Simulation summary

- rutile VO2 (space group P42/mnm): PBEsol volume of the unit cell 57.79 Å³, number of formula units Z 2
- Fe1 Sb1 Se1 (space group P2_1/c, No. 14): r²SCAN+rVV10 volume of the unit cell 213.3 Å³, number of atoms in the cell 12, volume per atom 17.77 Å³
- Cu1 La2 O4 (space group Cmce, No. 64): r²SCAN+rVV10 volume of the unit cell 376.0 Å³, number of atoms in the cell 28
- B1 Be1 Ti1 (space group Imma, No. 74): r²SCAN+rVV10 volume of the unit cell 117.4 Å³, number of atoms in the cell 12
- CrF3 (space group Fddd): r²SCAN+rVV10 volume of the unit cell (64 atoms) 825.6 Å³
- Cs1 Pb1 Sb1 (space group P3m1, No. 156): r²SCAN+rVV10 volume of the unit cell 126.2 Å³, number of formula units Z 1, volume per atom 42.06 Å³
- Dy3TlS (space group Pnma): r²SCAN+rVV10 volume of the unit cell (20 atoms) 510.8 Å³
- Cd2 S1 Te1 (space group P3m1, No. 156): PET-OMat-S+D3(BJ) (machine-learned potential) volume of the unit cell 119.0 Å³, number of atoms in the cell 4